Calculated properties

According to r2SCAN, harmonic, at constant volume, Mg2AsN3 [Cmc21] has a r²SCAN-calculated harmonic lattice heat capacity C_v at 298 K of 102.6 J/(mol K).
According to r2SCAN+rVV10, harmonic, at constant volume, Zn2Mg9As4Te5 [R-3m] has a r²SCAN-calculated harmonic lattice heat capacity C_v at 298 K of 472 J/(mol K).
At the r2SCAN, harmonic, at constant volume level, calcite-type indium borate (InBO3) shows a r²SCAN-calculated harmonic lattice heat capacity C_v at 298 K of 79.0 J/(mol K).
According to r2SCAN, harmonic, at constant volume, InBeCdAgTe4 [I-4] has a r²SCAN-calculated harmonic lattice heat capacity C_v at 298 K of 188.8 J/(mol K).
According to r2SCAN+rVV10, harmonic, at constant volume, AlCa3NaAs2Se2 [P2/m] has a r²SCAN-calculated harmonic lattice heat capacity C_v at 298 K of 210.6 J/(mol K).
According to r2SCAN+rVV10, harmonic, at constant volume, Ba2TlLiTe3 [Cmce] has a r²SCAN-calculated harmonic lattice heat capacity C_v at 298 K of 169.4 J/(mol K).
At the r2SCAN, harmonic, at constant volume level, VLi3S4 [P-43m] shows a r²SCAN-calculated harmonic lattice heat capacity C_v at 298 K of 168.8 J/(mol K).
According to r2SCAN, harmonic, at constant volume, GaLiRb2F6 [Fm-3m] (element: Li) has a r²SCAN-calculated harmonic lattice heat capacity C_v at 298 K of 220 J/(mol K).
At the r2SCAN, harmonic, at constant volume level, In2Zr3Te6 [C2/m] (element: In) shows a r²SCAN-calculated harmonic lattice heat capacity C_v at 298 K of 268 J/(mol K).
According to r2SCAN, harmonic, at constant volume, ZrTa2B4 [Immm] has a r²SCAN-calculated harmonic lattice heat capacity C_v at 298 K of 121.8 J/(mol K).
At the r2SCAN, harmonic, at constant volume level, Ni4CuBe8 [R-3m] shows a r²SCAN-calculated harmonic lattice heat capacity C_v at 298 K of 246 J/(mol K).
According to r2SCAN, harmonic, at constant volume, In2AgSbTe2 [I-4m2] has a r²SCAN-calculated harmonic lattice heat capacity C_v at 298 K of 145.8 J/(mol K).
According to r2SCAN, harmonic, at constant volume, CsNb4O10 [P-1] has a r²SCAN-calculated harmonic lattice heat capacity C_v at 298 K of 291 J/(mol K).
At the r2SCAN, harmonic, at constant volume level, Ga15Cu32PtSc16 [Im-3m] shows a r²SCAN-calculated harmonic lattice heat capacity C_v at 298 K of 1510 J/(mol K).
According to r2SCAN, harmonic, at constant volume, Zr5CaO11 [Cmcm] has a r²SCAN-calculated harmonic lattice heat capacity C_v at 298 K of 330 J/(mol K).
According to r2SCAN+rVV10, harmonic, at constant volume, PBrCl4 [P4/nmm] has a r²SCAN-calculated harmonic lattice heat capacity C_v at 298 K of 131.4 J/(mol K).
At the r2SCAN, harmonic, at constant volume level, TiZrYN3 [P3m1] shows a r²SCAN-calculated harmonic lattice heat capacity C_v at 298 K of 117.6 J/(mol K).
According to r2SCAN, harmonic, at constant volume, CaC6 [P6/mmm] has a r²SCAN-calculated harmonic lattice heat capacity C_v at 298 K of 83.3 J/(mol K).
At the r2SCAN, harmonic, at constant volume level, BeGeN2 [Pna21] shows a r²SCAN-calculated harmonic lattice heat capacity C_v at 298 K of 58.0 J/(mol K).
At the r2SCAN, harmonic, at constant volume level, CoMnP2 [Pmc21] shows a r²SCAN-calculated harmonic lattice heat capacity C_v at 298 K of 85.2 J/(mol K).
According to r2SCAN, harmonic, at constant volume, AlTb3 [P63/mmc] has a r²SCAN-calculated harmonic lattice heat capacity C_v at 298 K of 96.8 J/(mol K).
According to r2SCAN, harmonic, at constant volume, Ga3Cu5Sc2 [R-3m] has a r²SCAN-calculated harmonic lattice heat capacity C_v at 298 K of 236 J/(mol K).
At the r2SCAN, harmonic, at constant volume level, ZnAg2SiO4 [Pc] shows a r²SCAN-calculated harmonic lattice heat capacity C_v at 298 K of 152.8 J/(mol K).
At the r2SCAN, harmonic, at constant volume level, Ir3Mg [Imm2] shows a r²SCAN-calculated harmonic lattice heat capacity C_v at 298 K of 92.4 J/(mol K).
According to r2SCAN, harmonic, at constant volume, HfTaP2 [P63/mmc] has a r²SCAN-calculated harmonic lattice heat capacity C_v at 298 K of 89.2 J/(mol K).
According to r2SCAN, harmonic, at constant volume, V3Na8KO3S9 [Cmc21] has a r²SCAN-calculated harmonic lattice heat capacity C_v at 298 K of 526 J/(mol K).
At the r2SCAN, harmonic, at constant volume level, NbLuC2 [R-3m] shows a r²SCAN-calculated harmonic lattice heat capacity C_v at 298 K of 76.8 J/(mol K).
According to r2SCAN+rVV10, harmonic, at constant volume, In2AsP [P-4m2] has a r²SCAN-calculated harmonic lattice heat capacity C_v at 298 K of 92.4 J/(mol K).
At the r2SCAN, harmonic, at constant volume level, NiLu [I41/amd] shows a r²SCAN-calculated harmonic lattice heat capacity C_v at 298 K of 48.4 J/(mol K).
At the r2SCAN, harmonic, at constant volume level, AgIn5S8 [F-43m] (element: Ag, at: L) shows a r²SCAN-calculated harmonic lattice heat capacity C_v at 298 K of 322 J/(mol K).
According to r2SCAN, harmonic, at constant volume, post-perovskite PtCaO3 (element: Ca) has a r²SCAN-calculated harmonic lattice heat capacity C_v at 298 K of 94.0 J/(mol K).
In experiments on CaAl2O4 (P21/c), the heat capacity is 120.8 J/(mol K) (298.15 K). According to r2SCAN, harmonic, at constant volume, monocalcium aluminate (CaAl2O4) [Fd-3m] has a r²SCAN-calculated harmonic lattice heat capacity C_v at 298 K of 123.9 J/(mol K).